Calculated properties

When KSrBi2 in C2/m is calculated with DFT-r2SCAN, the average vacancy-set energy is 0.53 eV.

When Nb2Ni2Pd in P4/mbm is calculated with DFT-r2SCAN, the plasma frequency ω_p is 3.59 eV, the root-mean-square Fermi velocity is 2.71 ×10⁵ m/s, the λ × ρ_0 is 12.0 ×10⁻¹⁶ Ω m², the lowest plasma frequency ω_p is 3.11 eV, the plasma frequency along the direction where it is highest is 4.39 eV and the ρλ product along the best axis is 7.78 ×10⁻¹⁶ Ω m².

When the (-111) surface of C4H14Br4N2Pb in P-1 (ending in Br over HBr, 4 H, H2Br, H, C, HBr, N and C2NH3, from the bulk band edges) is calculated with r²SCAN+rVV10, the conduction band minimum below the vacuum level is 3.20 eV.

We ran MACE-MPA-0 (machine-learned potential) on CaNiSi2 in R-3m (remark: without LO-TO splitting) and found that its highest Γ-point phonon frequency is 331 cm^-1.

We ran DFT-r2SCAN on MnCo4 in I4/m (remark: elastically unstable) and found that its mass density is 8.43 g/cm^3.

We ran DFT-PBEsol on Ba2Sr2SeSTe2 in Pm (2/2 SL) and found that its V/N is 35.0 Å³/atom.

We ran r²SCAN+U on TlCrP2O7 in P21/c and found that its √⟨u_a²⟩ of Tl at 298 K is 0.133 Å, its √⟨u_b²⟩ of Tl at 298 K is 0.139 Å, its root-mean-square displacement of thallium along the c axis at 298 K is 0.132 Å, its √⟨u_a²⟩ of Cr at 298 K is 0.066 Å, its √⟨u_b²⟩ of Cr at 298 K is 0.061 Å and its root-mean-square displacement of chromium along the c axis at 298 K is 0.065 Å.

When BeZnCuGaS4 in I-4 is calculated with PET-MAD-S 1.6+D3(BJ) (machine-learned potential), the bulk elastic modulus is 86 GPa.

We ran DFT-r2SCAN on Ti5Nb5As6 in Amm2 and found that its interband part of Im ε(ω) at a photon energy of 3 eV is 15 and its interband part of Im ε(ω) at a photon energy of 5 eV is 11.

When LiNiInF6 in P42nm is calculated with r²SCAN+U, the net spin moment is 0.00 Bohr magnetons per atom.

We ran N12-SX on NaTlS2 in R-3m and found that its calculated smallest direct gap is 1.709 eV.

When Pd(111) on C-ended W2C(110) (ζ-Fe2N structure) is calculated with r²SCAN+rVV10, the work of separation W_sep is 3.62 J m⁻², the W_ad (capped at 2γ_metal) is 3.62 J m⁻² and the interfacial spacing d is 1.81 Å.

We ran DFT-HSE06 on a C dopant on an As site (CAs) in Sr4SbAsO in I4mm and found that its ε(2+/+) − E_v is 0.03 eV, its E_c − ε(2+/+) is 1.71 eV, its ε(+/0) − E_v is 0.56 eV, its E_c − ε(+/0) is 1.18 eV, its ε(0/-) − E_v is 1.00 eV and its E_c − ε(0/-) is 0.74 eV.

When Nb4SeS11 in Pm is calculated with r²SCAN+rVV10 (remark: doubtful: it includes the strain energy of another functional's geometry), the enthalpy of formation is -1.01 eV/atom.

When Sc6Sn2P in P-62m is calculated with DFT-r2SCAN, the 400–700 nm absorption cross section per volume of a sphere in water in the small-particle limit is 18 μm²/μm³ and the 700–1350 nm absorption cross section per volume of a sphere in water in the small-particle limit is 6.0 μm²/μm³.

When C20H12As4S4 in C2/c is calculated with DD-RSH-CAM, the calculated E_g is 2.05 eV.

We ran r²SCAN+rVV10 on Y4PdTe2Se in P2/m and found that its V_zz(Se) is -1.50 ×10²¹ V/m² and its asymmetry parameter η of the Se EFG tensor is 0.13.

We ran r²SCAN with HSE06 band edges on a Co dopant on a Ga site (CoGa) in Ba2InGaO5 in Imma and found that its ε(+/0) − E_v is 0.74 eV, its E_c − ε(+/0) is 2.17 eV, its ε(0/-) − E_v is 2.21 eV and its E_c − ε(0/-) is 0.69 eV.

When LaPaO4 in I4_1/amd is calculated with DFT-r2SCAN, the mass density is 8.56 g/cm^3, the formation energy with respect to competing phases is 36 meV atom⁻¹ and the cohesive energy (E_coh) is 7.56 eV/atom.

We ran DFT-r2SCAN on AgScZrS4 in Imma and found that its mean on-site force constant Φ_ii of Ag is 57 N/m, its mean on-site force constant Φ_ii of Sc is 127 N/m, its mean on-site force constant Φ_ii of Zr is 153 N/m and its mean on-site force constant Φ_ii of S is 125 N/m.

We ran r²SCAN with spin–orbit coupling on CB electrons in Mg2Ir5B2As in P4/mbm (remark: The undoped crystal's own electrons and holes change the coefficient by 10 μV/K or more up to 10²¹ per cm³ at 300 K, up to 10²¹ at 600 K and up to 10²¹ at 900 K, and the second set's often at heavier doping and lower temperature too. Those values hang on the overlap, and on giving electrons and holes the same relaxation time. r2SCAN can close a real gap) and found that its maximum PF/τ at 300 K is 0.37 ×10¹⁰ W/(m K² s), its maximum PF/τ at 600 K is 0.74 ×10¹⁰ W/(m K² s) and its maximum PF/τ at 900 K is 0.76 ×10¹⁰ W/(m K² s).

We ran PET-OMat-S (machine-learned potential) on FeAu2Cu in P4/mmm and found that its frequency of the lowest Γ-point optical mode (negative values denote imaginary frequencies) is 67.90 cm^-1.

We ran DFT-r2SCAN on CsLa(CO3)2 in C2/c and found that its energy above the convex hull is 7 meV atom⁻¹, its cohesive energy (E_coh) is 6.00 eV/atom and its mass density is 4.11 g/cm^3.

We ran DFT-r2SCAN on Nb2MnPt3 in Cmmm and found that its niobium 4d occupation number per atom is 4.3, its normalized first moment of the occupied Nb 4d projected density of states about E_F is -2.76 eV, its manganese 3d occupation number per atom is 5.6, its normalized first moment of the occupied Mn 3d projected density of states about E_F is -2.82 eV, its platinum 5d occupation number per atom is 8.9 and its normalized first moment of the occupied Pt 5d projected density of states about E_F is -4.15 eV.